Within G0W0 with the Bethe-Salpeter equation (from r2SCAN), Be2(BO3)F (R-3c) is found to have a theoretical optical band gap (G0W0-BSE) of 8.81 eV, a lowest direct excitonic transition energy from G₀W₀ and the Bethe–Salpeter equation of 8.81 eV and a theoretical binding energy of the exciton associated with the optical gap of 1.24 eV.
A (110) slab of triclinic ThCs2H2S4 (P-1, no. 2) (6.5 Å thick film) was studied in r2SCAN meta-GGA, where its surface energy per unit area equals 0.36 J/m^2.
Within r2SCAN+rVV10, orthorhombic K5AsS4Br2 (Amm2, no. 38) is found to have an average volume of potassium atoms by Bader partitioning of 22.0 Å^3, an average volume of arsenic atoms by Bader partitioning of 14.5 Å^3, an average volume of sulfur atoms by Bader partitioning of 37.2 Å^3 and an average volume of bromine atoms by Bader partitioning of 44.4 Å^3.
Within r2SCAN meta-GGA, rhombohedral ordered K0.25Li0.75BO2 (R-3, no. 148) (T/K = 300) is found to have a median mean free path Λ of thermal energy carriers of 32 nm, a median speed of heat-carrying phonons of 3.6 km s⁻¹ and a median lifetime of heat-carrying phonons of 6.6 ps.
monoclinic ZrCuLa2O6 (P2_1/m, no. 11) was studied in r2SCAN shifted to the HSE06 gap, where its long-wavelength refractive index equals 2.12, its optical dielectric constant equals 4.48, its n at 589 nm equals 2.19, its zero-frequency electronic birefringence Δn(0) equals 0.146, its Δn at 589 nm equals 0.206 and its Abbe value equals 18.
cubic IrMn3Ge (P2_13, no. 198) was studied in r2SCAN meta-GGA, where its ρ_calc equals 9.73 g/cc, its energy above the convex hull of competing phases equals -5 meV atom⁻¹, its cohesive energy equals 4.47 eV/atom and its density of states at the Fermi energy equals 0.47 per eV per atom.
orthorhombic AlZn2Pt (Pmmn, no. 59) was studied in r2SCAN meta-GGA, where its Pt 5d electron count per atom (filled states) equals 9.2, its centre of gravity of the occupied Pt 5d states with respect to the Fermi energy equals -4.22 eV, its Zn 3d electron count per atom (filled states) equals 10, its centre of gravity of the occupied Zn 3d states with respect to the Fermi energy equals -8.08 eV, its Al 3p electron count per atom (filled states) equals 2.9 and its centre of gravity of the occupied Al 3p states with respect to the Fermi energy equals -4.66 eV.
cubic SnCuPtSc (F-43m, no. 216) was studied in DFT (PBEsol), where its near-Fermi-level density of states (DOS, window half-width ≈ 0.4 eV) equals 0.348 states/eV per atom.
1L PtSe2 on a Ru(10-10) electrode was studied in r2SCAN+rVV10 with HSE06 band edges (remark: the sheet didn't stay whole; this method failed a lab check: a barrier's change between two contacts, against spectra), where its E_c − E_F at the interface equals 1.26 eV and its E_F − E_v at the interface equals 0.480 eV.
Eu2(C2O4)(HPO3)2·4H2O (P-1) was studied in r2SCAN meta-GGA, where its energy separation between the spin-up and spin-down valence band maxima equals 0.14 eV and its spin splitting between the conduction band edges equals 3.60 eV.
Within r2SCAN meta-GGA, a neutral oxygen vacancy (V_O) in monoclinic Ir3Ba4O10 (P2_1/c, no. 14) (in the oxygen-rich limit, 4e position at fractional coordinates 0.47, 0.15, 0.73) is found to have an unrelaxed defect formation energy of 3.67 eV and a change in net magnetisation of 0.0 Bohr magnetons.
Within MVS, trigonal NiCoLa2 (P-3m1, no. 164) (3/3 SL) is found to have a theoretical energy band gap of 0.00 eV.
monoclinic PtMg11Sr (C2/m, no. 12) was studied in r2SCAN meta-GGA, where its K_0 equals 43 GPa.
Within r2SCAN meta-GGA, orthorhombic IrPdCuS4 (Imma, no. 74) is found to have an average volume per atom of 17.3 Å^3/atom.
Within r2SCAN+rVV10, monoclinic UNa2O4 (P2/m, no. 10) is found to have a ρ_calc of 5.54 g/cc, an energy above the convex hull of competing phases of 33 meV atom⁻¹ and a cohesive energy of 5.61 eV/atom. As measured, UNa2O4 (orthorhombic, Fmmm) has a density of 5.51 g/cm³.
Within HSE06+D3, Heusler Ru2MnSi (Fm-3m) is found to have a unit-cell parameter a of 5.820 Å. In the lab, Ru2MnSi (Fm-3m) shows a = 5.887 Å (L21, 298 K).
the Pt host with F solute at T = 600 K was studied in r2SCAN meta-GGA, where its E_seg,min equals -0.803 eV and its excess volume per solute atom equals -3.879 Å^3.
Within revTPSS, trigonal NiZn2Ag3Na3O6 (P31m, no. 157) is found to have a spin polarization ratio near the Fermi energy of -43.06 % and a highest spin moment of any atom of 1.754 Bohr magnetons.
La2NiPd (P21/m) was studied in r2SCAN meta-GGA, where its stiffness matrix element C46 equals 3.3 GPa.
Within r2SCAN meta-GGA, orthorhombic Au3Ca2P (Pmm2, no. 25) is found to have a N_3d(E_F) of Ca in states/(eV·Ca atom) of 0.27, a N_5d(E_F) of Au in states/(eV·Au atom) of 0.069 and a N_3p(E_F) of P in states/(eV·P atom) of 0.47.
monoclinic C13H16N2O9 (P2_1, no. 4) was studied in r2SCAN+rVV10, where its energy above the ground-state hull equals 203 meV atom⁻¹, its cohesive energy equals 4.84 eV/atom and its ρ_calc equals 1.67 g/cc.
rhombohedral IrPbK3O6 (R-3c, no. 167) was studied in r2SCAN shifted to the HSE06 gap, where its theoretical onset energy in excess of the band gap E_g equals 0.16 eV, its direct absorption edge (α = 10 μm⁻¹) equals 2.09 eV and its theoretical maximum power conversion efficiency of a 0.5 μm thick solar cell from direct absorption equals 22.3 %.
Within r2SCAN meta-GGA, Pt4P2O9 (Pnma) is found to have an electron effective mass of 0.82 m₀.
Within r2SCAN+rVV10, a film of hexagonal Co(0001) on hexagonal WS2(0001) is found to have a closest atomic contact across the interface of 2.19 Å and an interface dipole potential step ΔV of 0.64 eV.
Antisite nitrogen on the oxygen sublattice (N_O) in monoclinic TaON (C2/m, no. 12) (4i, frac. coords. 0.36 0 0.79, growth conditions minimizing the defect's E_form) was studied in r2SCAN with HSE06 band edges, where its energy of formation for net charge +3 with the electron chemical potential at the VBM equals 0.25 eV, its energy of formation for net charge +2 with the electron chemical potential at the VBM equals 0.81 eV and its energy of formation for net charge -1 with the electron chemical potential at the VBM equals 2.92 eV.
Within r2SCAN meta-GGA, MnAu3Zn (P21/m) is found to have a net magnetic moment μ of 0.00 Bohr magnetons per atom.
tetragonal Al2AuPd4Y (I4/mmm, no. 139) was studied in r2SCAN meta-GGA, where its zz component of the Al electric-field-gradient tensor in its principal axis system equals 0.11 ×10²¹ V/m², its electric field gradient asymmetry η at the aluminum nucleus equals 0.00, its unsigned quadrupole coupling constant (QCC) of Al equals 0.403 MHz and its highest Al NQR frequency equals 0.121 MHz.
monoclinic TiK2Sb2S6 (C2/m, no. 12) was studied in r2SCAN+rVV10, where its theoretical energy band gap equals 0.70 eV.
Within r2SCAN meta-GGA, tetragonal Co2LaB2 (I4/mmm, no. 139) (in the LaTi2B2 lattice) is found to have a ⟨d_NN⟩ of 2.348 Å and a ⟨d⟩ from the Co site to its 4 NNs of 2.083 Å.
Within r2SCAN meta-GGA, Th2C2Te (C2/c) is found to have a net magnetic moment μ of 0.00 Bohr magnetons per atom.
monoclinic Hf5InS8 (C2/m, no. 12) was studied in r2SCAN meta-GGA, where its heat of formation equals -1.58 eV/atom.
Within r2SCAN meta-GGA, a (210) slab of cubic La2Na2Cs4H3F9 (Pm-3m, no. 221) (remark: perhaps lowered by a distortion) is found to have a surface energy per unit area of 0.34 J/m^2.